IrLa4Pd [P2_1/m]; DFT (r2SCAN); bare intraband plasma frequency ħω_p 3.09 eV; lowest bare plasma energy over all polarisations 2.75 eV; lowest volume plasmon energy E_p 10.98 eV; Q_LSP (−ε′/ε″) at 633 nm 0.52; percentage of solar radiation absorbed by an opaque slab 39 %; daylight transmittance of a 10 nm film 35 %
BaZn2 [Imma]; DFT (r2SCAN); bare intraband plasma frequency ħω_p 3.62 eV; lowest bare plasma energy over all polarisations 3.34 eV; lowest volume plasmon energy E_p 10.09 eV; Q_LSP (−ε′/ε″) at 633 nm 0.03; percentage of solar radiation absorbed by an opaque slab 38 %; daylight transmittance of a 10 nm film 24 %
La6Sb2Se3Si [C2/m]; r²SCAN+rVV10; bare intraband plasma frequency ħω_p 3.34 eV; lowest bare plasma energy over all polarisations 3.20 eV; lowest volume plasmon energy E_p 1.00 eV; width of the transparency window above the plasmon 0.00 eV; percentage of solar radiation absorbed by an opaque slab 66 %; daylight transmittance of a 10 nm film 49 %
Zn4Ga4Al3 [P-1]; DFT (r2SCAN); bare intraband plasma frequency ħω_p 8.76 eV; lowest bare plasma energy over all polarisations 7.59 eV; lowest volume plasmon energy E_p 13.96 eV; Q_LSP (−ε′/ε″) at 633 nm 0.99; percentage of solar radiation absorbed by an opaque slab 15 %; daylight transmittance of a 10 nm film 8 %